First-principles data

## GaCu₂Cl₆ (C2/m)
r2SCAN+U+rVV10 results
occupied Cl 3p band center relative to the valence band maximum: -2.71 eV

## NaBiCu2F8 (I422)
r2SCAN results
magnitude of the Cu spin magnetic moment with spin-orbit coupling: 0.76 μB

## Fm-3m Th(100) on Fm-3m LiF(100)
r2SCAN+rVV10 results
remark: this method failed a lab check: work of separation
work of separation W_sep: 0.297 J/m^2

## pyrite-type MgO₂, missing O atom
r2SCAN with HSE06 band edges results
number of unpaired spins in charge state 0: 0.00
number of unpaired spins in charge state -1: 1
number of unpaired spins in charge state -2: 0.00

## SnK₄SiSe₆ (P1)
r2SCAN+rVV10 results
E_above_hull: 9 meV atom⁻¹
atomisation energy per atom: 3.43 eV atom⁻¹
ρ_calc: 3.43 g cm⁻³
formation energy E_f calculated with spin–orbit coupling (SOC): -1.081 eV atom⁻¹

## Co₂Fe₂Mn (Fmmm)
MACE-MPA-0 (machine-learned potential) results
lowest q = 0 optical phonon frequency ν_opt (minus sign if imaginary): 31.81 1/cm

## Nb₂MgO₄ (Pbcn)
HSE06 results
calculated E_gap: 2.22 eV

## FeNbB₂ (Pnma)
PBEsol+DMFT at 600 K with a fixed double counting, paramagnetic results
paramagnetic DMFT band gap: 0.0 eV
DFT+DMFT mass enhancement factor: 2.26
linear specific-heat coefficient γ (DMFT, per f.u.): 25.0 mJ/(mol K²)
largest unscreened (instantaneous) local moment along one axis within DMFT: 1.95 μB
largest long-lived local moment of the paramagnet along a single axis from dynamical mean-field theory: 0.91 μB

## GaLa₄Se₂S (P2/m)
r2SCAN+rVV10 results
Ga 4p electron count per atom (filled states): 2.2
occupied Ga 4p band centre relative to EF: -0.84 eV
Se 4p electron count per atom (filled states): 4.5
occupied Se 4p band centre relative to EF: -4.09 eV
S 3p electron count per atom (filled states): 4.6
occupied S 3p band centre relative to EF: -4.37 eV

## YB₃H₁₂ (Fm3̄c), Mg replacing Y
HSE06 results
(+/−) transition level above the valence band: 3.36 eV
(+/−) transition level below the conduction band: 2.54 eV

## WErO₄Br (P1̄)
r2SCAN results
electron density-of-states effective mass: 1.7 m₀
effective density of states in the conduction band at 300 K: 5.4e+19 cm^-3
energy offset of the second conduction band from the first: 0.15 eV
hole eff. mass: 1.2 m₀
density of states effective mass of holes: 5.8 m₀
Nv at 300 K: 3.5e+20 cm^-3

## Sn₂USe₄ (Pbam)
r2SCAN+rVV10 results
hole effective mass along the c axis: 0.73 m₀

## AlB2-type NbB2 (P6/mmm), (10-10) surface, ending in half a plane of Nb over B
r2SCAN results
work function Φ: 3.50 eV
lab value: NbB2 (P6/mmm): work function 3.65 eV (thermionic emission)

## Ga₃Ti₂Zr₃ (P6₃/mcm)
r2SCAN results
Zr 4d PDOS at EF (states/eV/Zr atom): 0.78
Ti 3d PDOS at EF (states/eV/Ti atom): 0.90
Ga 4s PDOS at EF (states/eV/Ga atom): 0.005
Ga 4p PDOS at EF (states/eV/Ga atom): 0.20

## Pd₂Ba₃As₄ (C2/m)
r2SCAN+rVV10 results
electronic DOS at the Fermi energy: 0.37 per eV per atom

## BaSb₂Se₄ (P2₁/c), interstitial H atom
HSE06 results
(+/−) transition level above the valence band: 1.05 eV
(+/−) transition level below the conduction band: 0.59 eV

## V₂CuF₁₂ (P1̄)
r2SCAN+rVV10 results
stiffness coefficient c11: 39.1 GPa
stiffness coefficient c12: 14.7 GPa
stiffness coefficient c13: 13.3 GPa
stiffness coefficient c22: 80.3 GPa
stiffness coefficient c23: 14.4 GPa
stiffness coefficient c33: 39.5 GPa

## Sc3S2 (R-3m)
rev-vdW-DF2 results
volume: 19.3 Å^3/atom

## Zn₃Rh₄Ta₂ (C2/m)
r2SCAN results
remark: metallic, and in good metals electrons carry most of the heat
K/μ: 3.20
longitudinal wave velocity: 4.89 km/s
transverse wave speed cT: 2.30 km/s
average sound speed v_avg: 2.58 km/s
Debye temperature: 316 K
κ_min: 0.89 W/m-K

## cubic Nb₃Al₂C(100) covered by tetragonal NbAs(001)
r2SCAN+rVV10 results
minimum distance across the interface d_min: 2.08 angstrom

## Sr₆CaZrB₆O₁₈ (R3̄)
r2SCAN results
electron band mass: 12.00 m₀

## CaLi₂GeBr₆ (C2/c)
HSE06 results
calculated E_gap: 4.44 eV

## MoTa₆ (I4/mmm), biaxial ε∥ = -1.5%, (110) plane
PET-OMat-S (machine-learned potential) results
strain energy Es: 5.174 meV atom⁻¹
⟨σ∥⟩ (tension positive): -3.123 GPa

## Ag2Mn3(P2O7)2 (P-1)
r2SCAN+U results
stiffness coefficient c24: 2.2 GPa
stiffness coefficient c25: 3.4 GPa
stiffness coefficient c26: 7.4 GPa
stiffness coefficient c34: -2.2 GPa
stiffness coefficient c35: 2.7 GPa
stiffness coefficient c36: -6.5 GPa

## AgSbBr₄ (P2/c), neutral missing Sb atom
r2SCAN+rVV10 results
change in total supercell magnetisation on introducing a vacancy: 1 μB

## N₂H₈PtI₆ (Fm3̄m)
r2SCAN+rVV10 results
formation energy from the elements: -0.41 eV atom⁻¹

## NbCrS₂ (Pc)
r2SCAN+rVV10 results
net magnetization μ₀M with unconstrained spin directions: 0.00 T
stabilization energy of the lowest collinear or noncollinear state relative to the ferromagnet: 278 meV per magnetic atom

## Y6Ag5Al (Cmmm)
r2SCAN results
R at λ = 450 nm: 38 %
R at λ = 550 nm: 46 %
R at λ = 633 nm: 49 %
R at λ = 650 nm: 50 %

## La2Ir3AuAs4 (P-4m2)
r2SCAN results
La 5d electron count per atom (filled states): 2.2
occupied La 5d band centre relative to EF: -2.96 eV
La 4f electron count per atom (filled states): 0.2
occupied La 4f band centre relative to EF: -1.85 eV
Ir 5d electron count per atom (filled states): 7.9
occupied Ir 5d band centre relative to EF: -3.00 eV

## BiSn₂Mg (P2₁/m)
r2SCAN+rVV10 results
formation energy from the elements: -0.02 eV atom⁻¹

## SnZn₃Ca₄ (R3̄m), Ga replacing Zn (8-fold site), 1 of 12 replaced
HSE06 results
N(E) within ~0.4 eV of EF: 0.470 states/eV per atom

## NbTaAg₂O₆ (P2₁2₁2)
r2SCAN + SOC results
SOC-induced valence-band spin splitting: 6 meV
valence-band spin-splitting constant: 0.14 eV Å
conduction-band spin splitting: 4 meV
coefficient α of the linear-in-k spin splitting in the conduction band: 0.16 eV Å